First-principles data

PBEsol gives rhombohedral Sc2LuF9 (space group R-3, No. 148) a transverse speed of sound in a polycrystal of 2.825 km/s and an elastic Debye temperature of 403.4 K. PBEsol gives rhombohedral Zn5Cd2Te7 (space group R3m, No. 160) a hole mass (harmonic mean over directions) of 0.193 m_e. optB88-vdW predicts that rhombohedral Pd3SeS5 (space group R3, No. 146) has a density of states within about 0.2 eV of the Fermi level of 0.339 states/eV per atom. HSE06 predicts that tetragonal Ag2BaSi2 (space group I4/mmm, No. 139) ((110)-plane biaxial strain: +2%, cell clamped out of plane) has a lowest optical phonon at the zone centre (negative if imaginary) of 64.08 cm⁻¹. r²SCAN predicts that Zn2CrN3 (space group Cmc21) (at 600 K) has a frequency below which heat is carried (50%) of 63 cm-1 and a frequency below which heat is carried (90%) of 114 cm-1. r²SCAN gives cubic Ga2Ni6Pr3 (space group Im-3m, No. 229) a quadrupole coupling size (Ga) of 13.6 MHz and a highest NQR line (Ga) of 6.81 MHz. r²SCAN predicts that Cs2Sn2Se3 (space group P213) has a net magnetic moment of 0.00 μB per atom. r2SCAN+rVV10 gives I4/m Ti4O5(100) on P63cm YInO3(10-10) (remark: this method failed a lab check: work of separation) a work of separation of 2.86 J/m².